PtVTe4 [P2/m] by r²SCAN+rVV10 -> E_hull 84 meV/atom, cohesion energy 3.91 eV/atom, density of states at the Fermi level 0.40 per eV per atom, Sommerfeld constant without mass enhancement 5.58 mJ/(mol K²), D_calc 8.08 g/cm3, spin-orbit-corrected formation energy per atom -0.395 eV/atom
τ-boride Ti3Ni20B6 by r2SCAN -> E_hull 0.0 meV/atom, cohesion energy 5.40 eV/atom, density of states at the Fermi level 0.72 per eV per atom, Sommerfeld constant without mass enhancement 49.0 mJ/(mol K²), D_calc 8.09 g/cm3
Sr3RhRu2O9 [P-3m1] by r2SCAN -> E_hull 36 meV/atom, cohesion energy 5.23 eV/atom, density of states at the Fermi level 0.20 per eV per atom, Sommerfeld constant without mass enhancement 6.9 mJ/(mol K²), D_calc 6.41 g/cm3
Rh3Ir2Pd [P4/mmm] by r2SCAN -> E_hull 31 meV/atom, cohesion energy 5.77 eV/atom, density of states at the Fermi level 1.23 per eV per atom, Sommerfeld constant without mass enhancement 17.40 mJ/(mol K²), D_calc 15.71 g/cm3, spin-orbit-corrected formation energy per atom -0.002 eV/atom
VRh [Cmmm] by r2SCAN -> lattice vibrational entropy at 50 K 3.0 J/(mol K), lattice vibrational entropy at 100 K 15.2 J/(mol K), lattice vibrational entropy at 200 K 39.8 J/(mol K), lattice vibrational entropy at 298 K 57.6 J/(mol K), lattice vibrational entropy at 600 K 91.0 J/(mol K), lattice vibrational entropy at 1000 K 116.2 J/(mol K)
BaCaMgAsP [Cmc2_1] by r²SCAN+rVV10 -> isochoric molar heat capacity at 50 K 36.0 J/(mol K), isochoric molar heat capacity at 100 K 77.5 J/(mol K), isochoric molar heat capacity at 200 K 108.0 J/(mol K), isochoric molar heat capacity at 298 K 116.5 J/(mol K), isochoric molar heat capacity at 600 K 122.5 J/(mol K), isochoric molar heat capacity at 1000 K 124.0 J/(mol K)
Sr3Ag4Ge4 [Immm] by r2SCAN -> E_hull 49 meV/atom, cohesion energy 3.36 eV/atom, density of states at the Fermi level 0.39 per eV per atom, Sommerfeld constant without mass enhancement 10.1 mJ/(mol K²), D_calc 6.23 g/cm3
Ir11Zn6B5 [Pmm2] by r2SCAN -> E_hull 0.0 meV/atom, cohesion energy 5.68 eV/atom, density of states at the Fermi level 0.25 per eV per atom, Sommerfeld constant without mass enhancement 13.2 mJ/(mol K²), D_calc 15.57 g/cm3, spin-orbit-corrected formation energy per atom -0.293 eV/atom
IrNi7 [Fm-3m], +3% uniaxial strain along [001] by PBEsol+DMFT -> Sommerfeld parameter γ 80.32 mJ/(mol K²)
Au2AgSn [P4/mmm] by PBEsol -> min. optical phonon freq. at Γ (imag. as negative) 60.10 cm^-1, mean coefficient of linear thermal expansion at T = 300 K 17.81 ppm/°C, mean Gruneisen parameter ⟨γ⟩ (300 K) 2.788, isobaric heat capacity at 300 K 103.24 J/(mol K), absolute entropy at 298.15 K 198.44 J/(mol K)
Y2Ir4ZnSn3 [P-4m2] by r2SCAN -> E_hull 106 meV/atom, cohesion energy 5.36 eV/atom, density of states at the Fermi level 0.54 per eV per atom, Sommerfeld constant without mass enhancement 12.8 mJ/(mol K²), D_calc 11.25 g/cm3, spin-orbit-corrected formation energy per atom -0.540 eV/atom
AgCu2O4 [P-1] by r2SCAN -> E_hull 75 meV/atom, cohesion energy 3.59 eV/atom, density of states at the Fermi level 0.43 per eV per atom, Sommerfeld constant without mass enhancement 7.00 mJ/(mol K²), D_calc 5.74 g/cm3
ZrOSe [P2_13] by r2SCAN -> lattice vibrational entropy at 50 K 4.8 J/(mol K), lattice vibrational entropy at 100 K 20.1 J/(mol K), lattice vibrational entropy at 200 K 51.3 J/(mol K), lattice vibrational entropy at 298 K 75.6 J/(mol K), lattice vibrational entropy at 600 K 123.9 J/(mol K), lattice vibrational entropy at 1000 K 161.1 J/(mol K)
Ba2Cd3In [Cm] by r2SCAN -> E_hull 2 meV/atom, cohesion energy 2.06 eV/atom, density of states at the Fermi level 0.62 per eV per atom, Sommerfeld constant without mass enhancement 8.82 mJ/(mol K²), D_calc 6.22 g/cm3
Pd8Te2S [C2/m] by r2SCAN -> E_hull 82 meV/atom, cohesion energy 3.87 eV/atom, density of states at the Fermi level 0.48 per eV per atom, Sommerfeld constant without mass enhancement 12.5 mJ/(mol K²), D_calc 10.26 g/cm3, spin-orbit-corrected formation energy per atom -0.202 eV/atom
non-crystalline La0.57Ta0.37Ba0.06O1.84 by r²SCAN+rVV10 (remark: a learned potential made the glass) -> vibrational contribution to the entropy at 300 K 2.90 k_B per atom, E_ZPE 59.0 meV/atom